Computed values

r²SCAN+U run on Fe2NiO6Si [P-1] finished: unit-cell volume = 209.4 Å³, number of formula units Z = 2, volume per atom = 10.47 Å³
MACE-MPA-0 (machine-learned potential) run on Ta-Nb-Ni compound Ta3NbNi4 [I4mm] finished: unit-cell volume (16 atoms) = 232.5 Å³, volume per atom = 14.53 Å³
r²SCAN+rVV10 run on BaSrSi4 (barium strontium silicide) [C222_1] finished: unit-cell volume (24 atoms) = 579.9 Å³, volume per atom = 24.16 Å³
r²SCAN run on Pd-Cu-Au compound Pd3Cu2Au4 [C2/m] finished: unit-cell volume = 276.5 Å³, number of atoms in the cell = 18